First-principles data

DFT-r2SCAN run on Cu1 Ga1 Ir1 Zn1 [#216] finished: energy above hull (E_hull) = 75 meV per atom, E_coh per atom = 4.08 eV/atom, DOS(EF) = 0.37 per eV per atom, bare electronic specific heat coefficient γ = 3.48 mJ/(mol K²), crystal density = 12.15 g/cm³, heat of formation with spin-orbit effects included = -0.232 eV/atom
DFT-r2SCAN run on PbBi2Nb2O9 [Cmc21] finished: phonon contribution to the entropy (T = 50 K) = 43 J/(mol K), phonon contribution to the entropy (T = 100 K) = 116 J/(mol K), phonon contribution to the entropy (T = 200 K) = 249 J/(mol K), phonon contribution to the entropy (T = 298 K) = 353 J/(mol K), phonon contribution to the entropy (T = 600 K) = 570 J/(mol K), phonon contribution to the entropy (T = 1000 K) = 741 J/(mol K)
PBEsol+DMFT run on Nb2VCu [Ama2] finished: electronic heat capacity coefficient = 22.504 mJ/(mol K²)
DFT-r2SCAN run on Cr1 Ga1 N1 V1 [#164] finished: energy above hull (E_hull) = 75 meV per atom, E_coh per atom = 4.61 eV/atom, DOS(EF) = 0.59 per eV per atom, bare electronic specific heat coefficient γ = 5.52 mJ/(mol K²), crystal density = 6.60 g/cm³
PBEsol+DMFT run on Cr1 Mn2 Ni1 [#225] finished: electronic heat capacity coefficient = 60.08 mJ/(mol K²)
DFT-r2SCAN run on Fe2 Pd1 Rh3 [#123] finished: energy above hull (E_hull) = 42 meV per atom, E_coh per atom = 5.09 eV/atom, DOS(EF) = 0.45 per eV per atom, bare electronic specific heat coefficient γ = 6.30 mJ/(mol K²), crystal density = 10.48 g/cm³
DFT-r2SCAN run on Hf2Ag3 [P4/nmm] finished: energy above hull (E_hull) = 42 meV per atom, E_coh per atom = 4.31 eV/atom, DOS(EF) = 0.25 per eV per atom, bare electronic specific heat coefficient γ = 2.95 mJ/(mol K²), crystal density = 12.04 g/cm³, heat of formation with spin-orbit effects included = -0.047 eV/atom
r2SCAN, quasi-harmonic to first order, at constant pressure, with the electrons' part, if any run on C1 Ga2 Mn6 [#225] finished: CP (r²SCAN, T = 300 K) = 206.1 J/(mol K)
DFT-r2SCAN run on Al5 Ca2 [#12] finished: energy above hull (E_hull) = 43 meV per atom, E_coh per atom = 3.43 eV/atom, DOS(EF) = 0.30 per eV per atom, bare electronic specific heat coefficient γ = 4.90 mJ/(mol K²), crystal density = 2.36 g/cm³
r2SCAN, harmonic run on Th3SeS2 [P-3m1] finished: edge wavenumber ratio ν_high/ν_low for the first gap in the r2SCAN lattice vibration spectrum (1 in the absence of a gap) = 1.74, phonon zero-point energy computed with the r2SCAN functional = 30.6 meV per atom, r2SCAN vibrational entropy at 298 K = 219.6 J/(mol K)
r2SCAN+rVV10 run on MnGeSe3 [R-3] finished: phonon contribution to the entropy (T = 50 K) = 25.5 J/(mol K), phonon contribution to the entropy (T = 100 K) = 71.0 J/(mol K), phonon contribution to the entropy (T = 200 K) = 140.0 J/(mol K), phonon contribution to the entropy (T = 298 K) = 186.0 J/(mol K), phonon contribution to the entropy (T = 600 K) = 271.0 J/(mol K), phonon contribution to the entropy (T = 1000 K) = 334.0 J/(mol K)
PET-OMAD-S (machine-learned potential) run on half-Heusler TaCoSn finished: lowest Γ-point phonon frequency excluding acoustic modes (imaginary reported as negative) = 182.8 cm^-1, average linear thermal expansion coefficient at 300 K = 7.614 ppm/K, average Grüneisen parameter at 300 K = 1.715, constant-pressure heat capacity at 300 K = 70.59 J/(mol K), entropy at 298.15 K = 94.14 J/(mol K)
DFT-r2SCAN run on PdPt2Cu6 [R-3m] finished: energy above hull (E_hull) = 78 meV per atom, E_coh per atom = 4.39 eV/atom, DOS(EF) = 0.37 per eV per atom, bare electronic specific heat coefficient γ = 7.83 mJ/(mol K²), crystal density = 12.56 g/cm³, heat of formation with spin-orbit effects included = -0.068 eV/atom
DFT-r2SCAN run on Al3 C3 Cr4 Hf2 [#15] finished: energy above hull (E_hull) = 45 meV per atom, E_coh per atom = 5.46 eV/atom, DOS(EF) = 0.43 per eV per atom, bare electronic specific heat coefficient γ = 12.2 mJ/(mol K²), crystal density = 7.53 g/cm³, heat of formation with spin-orbit effects included = -0.438 eV/atom
r2SCAN+rVV10 run on Mn1 O8 Se2 [#12] finished: phonon contribution to the entropy (T = 50 K) = 25 J/(mol K), phonon contribution to the entropy (T = 100 K) = 66 J/(mol K), phonon contribution to the entropy (T = 200 K) = 148 J/(mol K), phonon contribution to the entropy (T = 298 K) = 218 J/(mol K), phonon contribution to the entropy (T = 600 K) = 373 J/(mol K), phonon contribution to the entropy (T = 1000 K) = 504 J/(mol K)
PBEsol+DMFT run on B1 C1 Co1 La1(100) surface [#129], film 9.3 angstroms in thickness finished: electronic heat capacity coefficient = 18.096 mJ/(mol K²)